{"formula": "CaLaPd10", "sg": "Pmmm", "xc": "r²SCAN", "Bader partial charge averaged over Ca sites [e]": 1.48, "Bader partial charge averaged over La sites [e]": 1.71, "Bader partial charge averaged over Pd sites [e]": -0.32}
{"formula": "(001)-oriented P₁₂S₅Sn₅ surface", "sg": "#6", "xc": "r2SCAN+rVV10", "γ_surf [J/m2]": 0.19}